Calculated properties

orthorhombic MnFe<sub>2</sub>Ni<sub>4</sub>Ga (Amm2)
functional: HSE06
remark: another spin order may be lower
total moment μ<sub>tot</sub>: 12.81 μB per formula unit

Mn7PtN2 (P4/mmm)
functional: r2SCAN
remark: the magnetic order is undecided
total moment μ<sub>tot</sub>: 0.00 μB per formula unit

monoclinic Ca<sub>2</sub>ZnGa<sub>3</sub> (Cm)
functional: r2SCAN
total moment μ<sub>tot</sub>: 0.00 μB per formula unit

Ca2ZrVO6 (P21/c)
functional: r2SCAN+U
total moment μ<sub>tot</sub>: 1.0 μB per formula unit